Simulation summary

| Formula | Space group | Functional | Result |
|---|---|---|---|
| AsTeI | C2/m, no. 12 | r2SCAN+rVV10 | unit cell volume (Z = 4) 383.2 Å³ |
| hexagonal sodium bismuthide | P63/mmc, no. 194 | CHGNet 0.3.0 (machine-learned potential) | volume of the conventional unit cell (8 atoms) 261.3 Å³ |
| BaGa2O4 (barium gallate) | Fd-3m, no. 227 | r2SCAN+D4 | unit-cell volume (56 atoms) 745.6 Å³; volume per atom 13.31 Å³ |
| Al6Zn2Ni | P-62m, no. 189 | DFT (r2SCAN) | volume of the unit cell 134.8 Å³; number of atoms in the cell 9; volume per atom 14.98 Å³ |